Calculated properties

Compound	Space group	System	Theory	Remark	Result
Pd (001)/β-silicon nitride-structured Si3N4 (0001)	-	-	r²SCAN+rVV10 with HSE06 band edges	-	ΦBn 4.27 eV
BaRhIn5	P4/mmm	-	DFT-r2SCAN	-	G-modulus 34.0 GPa; modulus of elasticity 84.2 GPa; Poisson ratio 0.24; calculated density 7.45 g/cm^3; B 53.9 GPa; A^U 0.02
Al5RhNi2	P2, No. 3	-	PBEsol+DMFT	-	largest screened d-shell local moment in the paramagnetic phase 0.053 μ_B; largest instantaneous d-shell magnetic moment 1.112 μ_B; mass enhancement m*/m 1.125
InAsSe3	C2/m, No. 12	Sn on the In site (SnIn), in the growth environment that most promotes this defect	r²SCAN+rVV10 with HSE06 band edges	-	formation energy at the VBM for charge state +1 -0.27 eV; formation energy at the VBM for charge state -1 1.27 eV
Ga3Sc4	R-3, No. 148	-	DFT-r2SCAN	-	bulk modulus B 80 GPa
RbSO4F	P-1, No. 2	-	DFT-r2SCAN	-	E_above_hull 287 meV/atom; cohesive energy Ec 3.69 eV per atom; calculated density 3.08 g/cm^3
TlThVTe5	Pmma	-	DFT-r2SCAN	-	largest atomic magnetic moment 1.99 μ_B; saturation magnetisation μ_0M_s 0.00 T; modulus of the electron spin polarization P(EF) 0.00 %; energy change from FM to the most stable non-FM ordering -5 meV per magnetic atom
YBaSe2	R-3m, No. 166	-	r²SCAN+rVV10	-	formation energy per atom -2.21 eV per atom
BiSnLa	Cmcm, No. 63	(021)-oriented surface	r²SCAN+rVV10	-	γ_surf 0.91 J/m2
SnMg2Cs3Cl9	P-3m1, No. 164	-	r²SCAN + spin-orbit coupling	-	spin-splitting energy ΔE (VB) 0.00 meV; coefficient α of the SOC-induced valence-band spin splitting 0.00 eV Å; energy separation of the spin-split conduction bands 0.00 meV; SOC-induced spin-splitting parameter α (conduction band) 0.00 eV Å
diopside (CaMgSi2O6)	C2/c	Mg vacancy, in the growth that favours it most	r²SCAN with HSE06 band edges	further charges may be stable	formation energy at the VBM for charge state +1 4.47 eV; formation energy at the VBM for charge state 0 5.75 eV; formation energy at the VBM for charge state -1 6.39 eV; formation energy at the VBM for charge state -2 8.88 eV
In2GeO2	I4/mmm, No. 139	-	DFT-r2SCAN	-	mean atomic volume 16.4 Å^3/atom
TiSiTe6	C2/m	-	r²SCAN+rVV10	-	stiffness matrix element C11 31.0 GPa; stiffness matrix element C12 11.4 GPa; stiffness matrix element C13 10.9 GPa; stiffness matrix element C22 93.9 GPa; stiffness matrix element C23 16.9 GPa; stiffness matrix element C33 49.9 GPa
Ba5P4	Cmce, No. 64	free holes	HSE06 + spin-orbit coupling	-	Seebeck coefficient at 600 K and a carrier concentration of 1e+18 cm⁻³ 604 μV K⁻¹; Seebeck coefficient at 600 K and a carrier concentration of 1e+19 cm⁻³ 407 μV K⁻¹; Seebeck coefficient at 600 K and a carrier concentration of 1e+20 cm⁻³ 220 μV K⁻¹; Seebeck coefficient at 600 K and a carrier concentration of 1e+21 cm⁻³ 79 μV K⁻¹
Nb5As4	I4/m, No. 87	Cr on the Nb site (CrNb) (12-fold site), 1-in-15 replacement	DFT-r2SCAN	-	a-axis lattice constant 9.821 Å; lattice parameter c 3.474 Å; mean distance between the dopant and its 12 nearest neighbours 2.815 Å; change in average atomic volume -1.322 %
SnSbP	Pbam, No. 55	-	r²SCAN+rVV10	-	total magnetic moment per atom 0.00 μB per atom